Calculated properties

TaCo4Al3 (space group I4/mmm) | EAM (force field) (remark: without LO-TO splitting) | highest optical phonon frequency at Γ: 296 cm⁻¹